DFT results

Re-Cr-Mn compound Re$_2$CrMn$_3$ [R$\bar{3}$m] by PET-OMat-S (machine-learned potential) -> bulk modulus B 289 GPa